DFT results

Ti$_{6}$SnN$_{3}$ (P6$_{3}$/mmc) was studied in r2SCAN+rVV10, where its adhesion energy per unit area on MgO(001) at the r²SCAN+rVV10 level equals 0.93 J m-2 and its adhesion-to-cohesion ratio for contact with MgO(001) at the r²SCAN-rVV10 level equals 0.21.